Calculated properties

Hf4Ti2C (hafnium titanium carbide) in R-3m, rhombohedral was studied in PBEsol with the coupling to phonons, where its linear specific heat coefficient equals 13.06 mJ/(mol K²).
CrB-type YSi in Cmcm, orthorhombic was studied in PBEsol with the coupling to phonons, where its linear specific heat coefficient equals 3.06 mJ/(mol K²).
ThBeSi (thorium beryllium silicide) in P63/mmc, hexagonal was studied in PBEsol with the coupling to phonons, where its linear specific heat coefficient equals 1.43 mJ/(mol K²).
Mg3Ga in Pm-3m was studied in PBEsol with the coupling to phonons, where its linear specific heat coefficient equals 5.54 mJ/(mol K²).
Within PBEsol with the coupling to phonons, ZnAl2 intermetallic in P-3m1, trigonal is found to have a linear specific heat coefficient of 3.77 mJ/(mol K²).
Within PBEsol with the coupling to phonons, ScBeSi (scandium beryllium silicide) in P63/mmc, hexagonal is found to have a linear specific heat coefficient of 5.19 mJ/(mol K²).
Within PBEsol with the coupling to phonons, LiTc2B2 in P4/mbm is found to have a linear specific heat coefficient of 6.40 mJ/(mol K²).
LaRhGe2 (lanthanum rhodium germanide) in Cmcm, orthorhombic was studied in PBEsol with the coupling to phonons, where its linear specific heat coefficient equals 6.74 mJ/(mol K²).
HfP in Fm-3m was studied in PBEsol with the coupling to phonons, where its linear specific heat coefficient equals 3.22 mJ/(mol K²).
Within PBEsol with the coupling to phonons, Pd5SnAs (palladium tin arsenide) in P4/mmm, tetragonal is found to have a linear specific heat coefficient of 9.78 mJ/(mol K²).
LaIr2Al intermetallic in R-3m, rhombohedral was studied in PBEsol with the coupling to phonons, where its linear specific heat coefficient equals 6.19 mJ/(mol K²).
Rh3HgInS2 (rhodium mercury indium sulfide) in R-3m, rhombohedral was studied in PBEsol with the coupling to phonons, where its linear specific heat coefficient equals 10.83 mJ/(mol K²).
Within PBEsol with the coupling to phonons, La4N3 (lanthanum nitride) in Pm-3m, cubic is found to have a linear specific heat coefficient of 10.18 mJ/(mol K²).
Within PBEsol with the coupling to phonons, testibiopalladite (PdSbTe) is found to have a linear specific heat coefficient of 4.00 mJ/(mol K²).
La3Pd2Al7 intermetallic in R-3m, rhombohedral was studied in PBEsol with the coupling to phonons, where its linear specific heat coefficient equals 20.26 mJ/(mol K²).
Sc3Be2Si2As in R-3m was studied in PBEsol with the coupling to phonons, where its linear specific heat coefficient equals 8.76 mJ/(mol K²).
TiNbIn intermetallic in P63/mmc, hexagonal was studied in PBEsol with the coupling to phonons, where its linear specific heat coefficient equals 5.07 mJ/(mol K²).
BiNiTe (bismuth nickel telluride) in P213, cubic was studied in PBEsol with the coupling to phonons, where its linear specific heat coefficient equals 4.91 mJ/(mol K²).
LaBe intermetallic in P63/mmc, hexagonal was studied in PBEsol with the coupling to phonons, where its linear specific heat coefficient equals 2.98 mJ/(mol K²).
YbMgGa4 in P-6m2 was studied in PBEsol with the coupling to phonons, where its linear specific heat coefficient equals 5.17 mJ/(mol K²).
KHg2 intermetallic in Imma, orthorhombic was studied in PBEsol with the coupling to phonons, where its linear specific heat coefficient equals 7.25 mJ/(mol K²).
PtPb2 intermetallic in Pa-3, cubic was studied in PBEsol with the coupling to phonons, where its linear specific heat coefficient equals 6.70 mJ/(mol K²).
Zr2PI2 in P-3m1 was studied in PBEsol with the coupling to phonons, where its linear specific heat coefficient equals 3.85 mJ/(mol K²).
Ti3MoC4 (titanium molybdenum carbide) in Pm-3m, cubic was studied in PBEsol with the coupling to phonons, where its linear specific heat coefficient equals 11.30 mJ/(mol K²).